Calculated properties

Calculations on RbLiWO4 (space group I-4) (-3.6% uniaxial strain along [001]) with PET-OMAD-S (machine-learned potential) yield a wavenumber of the lowest-lying optical phonon at the Brillouin zone centre (negative if imaginary) of 80.45 1/cm.
With HSE12s, we obtain for Mg2PtPd (space group P4/mmm) a wavenumber of the lowest-lying optical phonon at the Brillouin zone centre (negative if imaginary) of 91.19 1/cm.
Calculations on Ti2Sn (space group P63/mmc) (-1.5% biaxial strain in the (0001) plane) with r²SCAN yield a wavenumber of the lowest-lying optical phonon at the Brillouin zone centre (negative if imaginary) of 64.32 1/cm.
Calculations on AgInSn (space group R-3m) with GGA-PBEsol yield a wavenumber of the lowest-lying optical phonon at the Brillouin zone centre (negative if imaginary) of 38.32 1/cm.
With GGA-PBEsol, we obtain for Ga3BP3Sb (space group Amm2) a wavenumber of the lowest-lying optical phonon at the Brillouin zone centre (negative if imaginary) of 26.23 1/cm.
With PET-OMat-S (machine-learned potential), we obtain for La2VNiO6 (space group R-3) (remark: not the ground state) a wavenumber of the lowest-lying optical phonon at the Brillouin zone centre (negative if imaginary) of 45.69 1/cm.
Calculations on SnMgAgNaS4 (space group I-4) with r²SCAN yield a wavenumber of the lowest-lying optical phonon at the Brillouin zone centre (negative if imaginary) of 50.28 1/cm, a ⟨ε_∞⟩ of 4.700 and a long-wavelength refractive index n_∞ averaged over polarisation directions of 2.168.
Calculations on LaK2RbCl6 (space group R3) (+1.5% uniaxial strain along [0001]) with r²SCAN yield a wavenumber of the lowest-lying optical phonon at the Brillouin zone centre (negative if imaginary) of 51.77 1/cm, a ⟨ε_∞⟩ of 2.314, a long-wavelength refractive index n_∞ averaged over polarisation directions of 1.521 and a signed birefringence (n_ε − n_ω) of -0.004.
Calculations on ZnFeMn2 (space group P4/mmm) with BEEF-vdW yield a wavenumber of the lowest-lying optical phonon at the Brillouin zone centre (negative if imaginary) of 125.7 1/cm.
Calculations on Ti3S2Te4 (space group P3m1) with rVV10 yield a wavenumber of the lowest-lying optical phonon at the Brillouin zone centre (negative if imaginary) of 20.03 1/cm.
With MACE-MPA-0 (machine-learned potential), we obtain for VLi3Se2Te2 (space group Cmm2) (on the lattice of Li3NbSe2Te2) a wavenumber of the lowest-lying optical phonon at the Brillouin zone centre (negative if imaginary) of 44.20 1/cm.
Calculations on MoTiSiC3 (space group P3m1) with GGA-PBEsol yield a wavenumber of the lowest-lying optical phonon at the Brillouin zone centre (negative if imaginary) of 69.32 1/cm.
With r²SCAN, we obtain for FeNaS3 (space group R-3) (-1% biaxial strain in the (0001) plane) a wavenumber of the lowest-lying optical phonon at the Brillouin zone centre (negative if imaginary) of 68.24 1/cm.
With r²SCAN+D3(BJ), we obtain for Mo3WS8 (space group P-6m2) a wavenumber of the lowest-lying optical phonon at the Brillouin zone centre (negative if imaginary) of 19.97 1/cm.
Calculations on Sr4SSe3 (space group P4/mmm) with r²SCAN yield a wavenumber of the lowest-lying optical phonon at the Brillouin zone centre (negative if imaginary) of 52.26 1/cm, a ⟨ε_∞⟩ of 4.586, a long-wavelength refractive index n_∞ averaged over polarisation directions of 2.142 and a signed birefringence (n_ε − n_ω) of -0.002.
Calculations on Pb2SnSSe2 (space group P-3m1) (-1% biaxial strain in the (10-10) plane) with PET-MAD-S 1.6 (machine-learned potential) yield a wavenumber of the lowest-lying optical phonon at the Brillouin zone centre (negative if imaginary) of 35.81 1/cm.
With HSE, we obtain for AlB2-type chromium diboride (space group P6/mmm) (+0.75% biaxial strain in the (11-20) plane) a wavenumber of the lowest-lying optical phonon at the Brillouin zone centre (negative if imaginary) of 414.4 1/cm.
Calculations on Si4GeSn3 (space group Pmm2) (at 2 GPa) with HSE yield a wavenumber of the lowest-lying optical phonon at the Brillouin zone centre (negative if imaginary) of 67.36 1/cm.
With HSE, we obtain for WGe2 (tungsten digermanide) (space group P6_222) a wavenumber of the lowest-lying optical phonon at the Brillouin zone centre (negative if imaginary) of 118.0 1/cm.
Calculations on Ti3VC4 (space group I4/mmm) with GFN1-xTB (tight binding) yield a wavenumber of the lowest-lying optical phonon at the Brillouin zone centre (negative if imaginary) of 248.0 1/cm.
With GGA-PBEsol, we obtain for CuRh2Ge (space group P4/mmm) a wavenumber of the lowest-lying optical phonon at the Brillouin zone centre (negative if imaginary) of 80.20 1/cm.
Calculations on La3As2Te (space group Immm) with GGA-PBEsol yield a wavenumber of the lowest-lying optical phonon at the Brillouin zone centre (negative if imaginary) of 67.76 1/cm.
Calculations on LaTaO4 (space group I41/amd) (on the lattice of LaVO4) with r²SCAN yield a wavenumber of the lowest-lying optical phonon at the Brillouin zone centre (negative if imaginary) of -85.01 1/cm.
With rev-vdW-DF2, we obtain for Pt2HfTe6 (space group R-3) a wavenumber of the lowest-lying optical phonon at the Brillouin zone centre (negative if imaginary) of -54.21 1/cm.
Calculations on AlYI4 (space group C2/m) with DFT-LDA yield a wavenumber of the lowest-lying optical phonon at the Brillouin zone centre (negative if imaginary) of 34.57 1/cm.
With GGA-PBEsol, we obtain for NaRb4H5 (space group R-3m) a wavenumber of the lowest-lying optical phonon at the Brillouin zone centre (negative if imaginary) of 34.70 1/cm, a ⟨ε_∞⟩ of 3.072, a long-wavelength refractive index n_∞ averaged over polarisation directions of 1.753 and a signed birefringence (n_ε − n_ω) of 0.001.
Calculations on ZrSc4 (space group I4/m) with SevenNet-l3i5 (machine-learned potential) yield a wavenumber of the lowest-lying optical phonon at the Brillouin zone centre (negative if imaginary) of 123.0 1/cm.
Calculations on Cu7Rh (space group Fm-3m) with GGA-PBEsol yield a wavenumber of the lowest-lying optical phonon at the Brillouin zone centre (negative if imaginary) of 109.3 1/cm.
Calculations on C10H10Br4 (space group P2_1/c) with r²SCAN+D3(BJ) yield a wavenumber of the lowest-lying optical phonon at the Brillouin zone centre (negative if imaginary) of 27.89 1/cm.
With GGA-PBEsol, we obtain for Mo3TaCN3 (space group P3m1) a wavenumber of the lowest-lying optical phonon at the Brillouin zone centre (negative if imaginary) of 39.83 1/cm.
Calculations on AlBAsSb (space group Pmm2) (+1% biaxial strain in the (001) plane) with r²SCAN yield a wavenumber of the lowest-lying optical phonon at the Brillouin zone centre (negative if imaginary) of 90.54 1/cm, a Tr(κ_L)/3 at room temperature of 46.53 W/(m K) and an isotropic average of the lattice thermal conductivity tensor at room temperature in the absence of isotopic disorder of 48.66 W/(m K).
Calculations on Sn3Se2 (space group I4/mmm) with rVV10 yield a wavenumber of the lowest-lying optical phonon at the Brillouin zone centre (negative if imaginary) of 14.91 1/cm.